- cubic RbAu(110) with a monoclinic MoO2(10-1) overlayer: r2SCAN+rVV10 with HSE06 band edges (remark: this method failed a lab check: a barrier's change between two metals on one substrate) barrier height ΦBn 0.14 eV, barrier height ΦBp 0.04 eV
- Mg in place of Ga at the interface of TiN(111) on GaN(10-10), 3.03×10¹⁴ per cm²: DFT (r2SCAN) (remark: a lone dopant may differ; an idealized interface; this method failed its lab check on Si and Ge) n-type Schottky barrier height 1.50 eV, hole Schottky barrier height 0.85 eV
- Cmcm NiB(110) on Pnma YScO3(001): r2SCAN+rVV10 with HSE06 band edges (remark: this method failed a lab check: a barrier's change between two metals on one substrate) barrier height ΦBn 4.28 eV, barrier height ΦBp 2.02 eV
- TiN(001)/LiYF4(112) (scheelite type) interface: r2SCAN+rVV10 with HSE06 band edges barrier height ΦBn 2.75 eV
- film of Ag on BeTe(001): r2SCAN with HSE06 band edges (remark: this method failed a lab check: a barrier's change between two contacts on one III–V crystal; this method failed a lab check: a barrier's change between two nitrides or other such compounds on Si or Ge) barrier height ΦBn 1.95 eV, barrier height ΦBp 0.46 eV
- rhombohedral NdAlO3(11-20) with a body-centered cubic Nb(110) overlayer, fit 3: r2SCAN+rVV10 with HSE06 band edges (remark: this method failed a lab check: a barrier's change between two metals on one substrate; 4f levels left out) barrier height ΦBn 1.49 eV, barrier height ΦBp 4.18 eV
- cubic Cs2PbCl6(100) with a cubic VN(100) overlayer: r2SCAN+rVV10 with HSE06 band edges (remark: this method failed a lab check: a barrier's change between two metals on one substrate) barrier height ΦBn 0.530 eV, barrier height ΦBp 1.89 eV
- amorphous La0.6Mg0.4O1.3 on a 4H-SiC substrate: r2SCAN with hybrid band edges (remark: a learned potential made the glass; this method failed a lab check: barrier for electrons) CBO (La0.6Mg0.4O1.3 relative to 4H-SiC) 0.122 eV
- orthorhombic YF3(010) with a H-phase Ti2AlN(0001) overlayer: r2SCAN+rVV10 with HSE06 band edges (remark: this method failed a lab check: a barrier's change between two metals on one substrate) barrier height ΦBn 2.87 eV, barrier height ΦBp 7.44 eV
- P63/mmc AuSn(10-11) on Pa-3 MgSe2(100): r2SCAN+rVV10 with HSE06 band edges (remark: this method failed a lab check: a barrier's change between two metals on one substrate) barrier height ΦBn 1.10 eV, barrier height ΦBp 1.57 eV
- Co(0001) on ZrO2(001) (tetragonal zirconia structure): r2SCAN+rVV10 with HSE06 band edges barrier height ΦBn 1.31 eV
- P63/mmc V2AlC(0001) on F-43m ScNiSb(110): r2SCAN+rVV10 with HSE06 band edges (remark: this method failed a lab check: a barrier's change between two metals on one substrate) barrier height ΦBn 0.164 eV, barrier height ΦBp 0.196 eV